| formula | symmetry | functional | result |
|---|---|---|---|
| hexagonal Nb2Mn3Si | #194 | r²SCAN | Drude plasma frequency 2.60 eV; r.m.s. Fermi speed 1.98 ×10⁵ m/s; product of resistivity and mean free path 15.9 ×10⁻¹⁶ Ω m²; minimum unscreened plasma frequency 2.52 eV; largest principal plasma frequency 2.64 eV; resistivity scaling figure of merit ρλ for the best axis 15.6 ×10⁻¹⁶ Ω m² |
| trigonal Sr3Ga2TaO9 | #164 | r²SCAN | Drude plasma frequency 1.46 eV; r.m.s. Fermi speed 2.27 ×10⁵ m/s; product of resistivity and mean free path 53.4 ×10⁻¹⁶ Ω m²; minimum unscreened plasma frequency 0.21 eV; largest principal plasma frequency 1.79 eV; resistivity scaling figure of merit ρλ for the best axis 35.9 ×10⁻¹⁶ Ω m² |
| tetragonal LaCrAl5 | #123 | r²SCAN | Drude plasma frequency 3.15 eV; r.m.s. Fermi speed 4.36 ×10⁵ m/s; product of resistivity and mean free path 24.0 ×10⁻¹⁶ Ω m²; minimum unscreened plasma frequency 1.86 eV; largest principal plasma frequency 3.63 eV; resistivity scaling figure of merit ρλ for the best axis 19.2 ×10⁻¹⁶ Ω m² |
| orthorhombic Ca2MgRu2 | #71 | r²SCAN | Drude plasma frequency 4.84 eV; r.m.s. Fermi speed 7.83 ×10⁵ m/s; product of resistivity and mean free path 17.6 ×10⁻¹⁶ Ω m²; minimum unscreened plasma frequency 2.37 eV; largest principal plasma frequency 7.55 eV; resistivity scaling figure of merit ρλ for the best axis 7.83 ×10⁻¹⁶ Ω m² |
| cubic YMgAg2 | #225 | r²SCAN | Drude plasma frequency 5.48 eV; r.m.s. Fermi speed 6.15 ×10⁵ m/s; product of resistivity and mean free path 10.7 ×10⁻¹⁶ Ω m² |
| tetragonal TiNb2Rh | #99 | r²SCAN | Drude plasma frequency 4.70 eV; r.m.s. Fermi speed 4.61 ×10⁵ m/s; product of resistivity and mean free path 11.6 ×10⁻¹⁶ Ω m²; minimum unscreened plasma frequency 3.80 eV; largest principal plasma frequency 5.09 eV; resistivity scaling figure of merit ρλ for the best axis 10.1 ×10⁻¹⁶ Ω m² |
| Co4Pt5 | I4/mmm | r²SCAN | Drude plasma frequency 5.32 eV; r.m.s. Fermi speed 4.48 ×10⁵ m/s; product of resistivity and mean free path 9.82 ×10⁻¹⁶ Ω m²; minimum unscreened plasma frequency 5.02 eV; largest principal plasma frequency 5.88 eV; resistivity scaling figure of merit ρλ for the best axis 7.74 ×10⁻¹⁶ Ω m² |
| rhombohedral RhSn4S8 | #166 | r²SCAN | Drude plasma frequency 2.54 eV; r.m.s. Fermi speed 4.86 ×10⁵ m/s; product of resistivity and mean free path 40.1 ×10⁻¹⁶ Ω m²; minimum unscreened plasma frequency 2.46 eV; largest principal plasma frequency 2.58 eV; resistivity scaling figure of merit ρλ for the best axis 39.0 ×10⁻¹⁶ Ω m² |